Calculated properties

Calculations on LaRhAs (lanthanum rhodium arsenide) in I41md, tetragonal with r²SCAN yield an electron phonon coupling lambda of 0.60, a three lowest branches share of lambda of 30 %, a superconducting temperature of 1.9 K, a superconducting temperature anisotropic of 1.9 K, a superconducting temperature by McMillan's formula of 2.1 K and a superconducting temperature by Allen and Dynes formula of 2.2 K. With PBEsol, we obtain for Y5Zr3Ni16As12 (yttrium zirconium nickel arsenide) in P-62m, hexagonal an electron phonon coupling lambda of 0.38, a three lowest branches share of lambda of 7 %, a superconducting temperature of 0.22 K, a superconducting temperature anisotropic of 0.29 K, a superconducting temperature by McMillan's formula of 0.25 K and a superconducting temperature by Allen and Dynes formula of 0.25 K. With r²SCAN, we obtain for LaRhIn intermetallic in P-62m, hexagonal an electron phonon coupling lambda of 0.78, a three lowest branches share of lambda of 29 %, a superconducting temperature of 3.3 K, a superconducting temperature anisotropic of 3.3 K, a superconducting temperature by McMillan's formula of 3.5 K and a superconducting temperature by Allen and Dynes formula of 3.6 K. With r²SCAN, we obtain for Hf2Nb2Zn intermetallic in I4/mmm, tetragonal an electron phonon coupling lambda of 0.87, a three lowest branches share of lambda of 31 %, a superconducting temperature of 6.9 K, a superconducting temperature anisotropic of 7.6 K, a superconducting temperature by McMillan's formula of 7.2 K and a superconducting temperature by Allen and Dynes formula of 7.6 K. With r²SCAN, we obtain for CuIn2 intermetallic in Fm-3m, cubic an electron phonon coupling lambda of 0.32, a three lowest branches share of lambda of 38 %, a superconducting temperature of 0.00 K, a superconducting temperature anisotropic of 0.00 K, a Sommerfeld coefficient with phonon enhancement of 3.0 mJ/(K² mol of formula units) and a states of both spins at Fermi level of 0.32 per eV per atom. With PBEsol with spin–orbit coupling, we obtain for NaCl-type ThP an electron phonon coupling lambda of 0.32, a three lowest branches share of lambda of 68 %, a superconducting temperature of 0.00 K, a superconducting temperature anisotropic of 0.00 K, a Sommerfeld coefficient with phonon enhancement of 4.3 mJ/(K² mol of formula units) and a states of both spins at Fermi level of 0.69 per eV per atom. With PBEsol, we obtain for Ca4Pd5P5 (calcium palladium phosphide) in Cmcm, orthorhombic an electron phonon coupling lambda of 0.39, a three lowest branches share of lambda of 7 %, a superconducting temperature of 0.24 K, a superconducting temperature anisotropic of 0.23 K, a superconducting temperature by McMillan's formula of 0.27 K and a superconducting temperature by Allen and Dynes formula of 0.28 K. Calculations on ScPtGe in Pnma with r²SCAN yield an electron phonon coupling lambda of 0.46, a three lowest branches share of lambda of 20 %, a superconducting temperature of 0.59 K, a superconducting temperature anisotropic of 0.65 K, a superconducting temperature by McMillan's formula of 0.69 K and a superconducting temperature by Allen and Dynes formula of 0.70 K. With r²SCAN, we obtain for Mg2Rh in I4/mmm an electron phonon coupling lambda of 0.17, a three lowest branches share of lambda of 62 %, a superconducting temperature of 0.00 K, a superconducting temperature anisotropic of 0.00 K, a Sommerfeld coefficient with phonon enhancement of 2.5 mJ/(K² mol of formula units) and a states of both spins at Fermi level of 0.30 per eV per atom. With PBEsol with spin–orbit coupling, we obtain for Sr2Ca6Ir in Fm-3m an electron phonon coupling lambda of 0.16, a three lowest branches share of lambda of 23 %, a superconducting temperature of 0.00 K, a superconducting temperature anisotropic of 0.00 K, a Sommerfeld coefficient with phonon enhancement of 22 mJ/(K² mol of formula units) and a states of both spins at Fermi level of 0.90 per eV per atom. With r²SCAN, we obtain for Zr4InSnC2 (zirconium indium tin carbide) in P-6m2, hexagonal an electron phonon coupling lambda of 0.28, a three lowest branches share of lambda of 25 %, a superconducting temperature of 0.00 K, a superconducting temperature anisotropic of 0.00 K, a Sommerfeld coefficient with phonon enhancement of 7.6 mJ/(K² mol of formula units) and a states of both spins at Fermi level of 0.31 per eV per atom. With PBEsol, we obtain for NiAs-type CrTe an electron phonon coupling lambda (carriers by spin, minority) of 0.36 and a transport electron phonon coupling (carriers by spin, minority) of 0.36.